Computed values

Within r²SCAN+rVV10, SnAg<sub>3</sub>LaO<sub>5</sub> [I4/mmm, tetragonal] is found to have a net magnetic moment of 0.00 μB per atom.

ZnGeAsP [I2<sub>1</sub>2<sub>1</sub>2<sub>1</sub>, orthorhombic] was studied in r2SCAN meta-GGA, where its largest shear thickness coupling k2 equals 0.1 %, its largest clamped film e31f equals 0.13 C/m² and its largest harvesting figure equals 0.1 GPa.

ThMgNa<sub>2</sub>Te<sub>4</sub> [P2/m, monoclinic] was studied in r²SCAN+rVV10, where its mean Bader basin volume (Na) equals 10.1 Å³, its mean Bader basin volume (Mg) equals 7.2 Å³, its mean Bader basin volume (Th) equals 23.6 Å³ and its mean Bader basin volume (Te) equals 49.6 Å³.

Within PET-MAD-S 1.6 (machine-learned potential), W3VSi2C6 [P3m1] (at 2.5 GPa) is found to have a lowest optical phonon at the zone centre (negative if imaginary) of 38.04 cm⁻¹.

Mo<sub>4</sub>Nb<sub>2</sub>Si<sub>5</sub> [Ibam, orthorhombic] was studied in r2SCAN meta-GGA, where its interband ε2 (0.5 eV) equals 104, its interband ε2 (0.75 eV) equals 58, its interband ε2 (1 eV) equals 36, its interband ε2 (1.25 eV) equals 27, its interband ε2 (1.5 eV) equals 23 and its interband ε2 (2 eV) equals 21.

Within r2SCAN meta-GGA, Zr<sub>3</sub>CNS [P-3m1, trigonal] is found to have a states at the Fermi level per eV per atom of its element (Zr 4d) of 0.50, a states at the Fermi level per eV per atom of its element (C 2p) of 0.055, a states at the Fermi level per eV per atom of its element (N 2p) of 0.093 and a states at the Fermi level per eV per atom of its element (S 3p) of 0.056.

Within HSE06 hybrid DFT, NbCs<sub>2</sub>OF<sub>5</sub> [I4mm, tetragonal] is found to have a calculated band gap of 6.39 eV.

Sc<sub>4</sub>YLa<sub>3</sub>O<sub>12</sub> [Pm, monoclinic] was studied in r2SCAN meta-GGA (remark: signs depend on the cell's orientation), where its piezoelectric stress coefficient (e11) equals -0.35 C/m², its piezoelectric stress coefficient (e12) equals -0.09 C/m², its piezoelectric stress coefficient (e13) equals 0.12 C/m², its piezoelectric stress coefficient (e15) equals -0.08 C/m², its piezoelectric stress coefficient (e24) equals -0.28 C/m² and its piezoelectric stress coefficient (e26) equals -0.27 C/m².

Within HSEsol, YS2 [Immm] is found to have an onset of strong absorption (10 per μm) of 3.765 eV, a reflectance at 589 nm of 20.35 %, a refractive index at 589 nm of 2.643, an extinction coefficient at 589 nm of 0.000, a refractive index at 193 nm of 2.249 and an extinction coefficient at 193 nm of 1.893.

Within r2SCAN meta-GGA, Sn<sub>2</sub>MgLa<sub>6</sub>S<sub>14</sub> [P3, trigonal] is found to have a largest shear thickness coupling k2 of 14.7 %, a largest clamped film e31f of 1.34 C/m² and a largest harvesting figure of 8.1 GPa.

Within r2SCAN meta-GGA, AgNiMg<sub>4</sub>La<sub>2</sub> [Amm2, orthorhombic] is found to have a unscreened plasma energy of free electrons of 3.03 eV, a least unscreened plasma energy over polarisations of 2.41 eV, a lowest plasmon of 10.98 eV, a plasmonic quality −ε1/ε2 at 633 nm of 0.42, a sunlight absorbed by an opaque piece of 37 % and a daylight through a 10 nm film of 23 %.

Within r2SCAN meta-GGA, La3Pt2Sn4 [C2/m] is found to have a states at the Fermi level per eV per atom of its element (La 5d) of 0.89, a states at the Fermi level per eV per atom of its element (La 4f) of 0.089, a states at the Fermi level per eV per atom of its element (Pt 5d) of 0.29, a states at the Fermi level per eV per atom of its element (Sn 5s) of 0.035 and a states at the Fermi level per eV per atom of its element (Sn 5p) of 0.33.

SrCdBi2 [I4/mmm] was studied in HSE06 + SOC, where its undoped Seebeck coefficient with scattering by density of states (300 K) equals -114 μV/K, its undoped Seebeck coefficient with scattering by density of states (600 K) equals -108 μV/K and its undoped Seebeck coefficient with scattering by density of states (900 K) equals -108 μV/K.

Zn<sub>2</sub>SiO<sub>4</sub> phase II was studied in r2SCAN meta-GGA, where its density equals 4.66 g/cm³, its energy above competing phases equals 15 meV/atom and its cohesive energy equals 4.93 eV/atom. As measured, Zn2SiO4 (willemite, R-3) has a density of 4 g/cm³ (specific gravity).

Sr6Co(CN2)2N3 [P21212] was studied in r2SCAN meta-GGA, where its volume equals 17.4 Å³ per atom.

Within r2SCAN meta-GGA, Ca2Ag4Al5 [Fmmm] is found to have a bulk modulus of 71 GPa.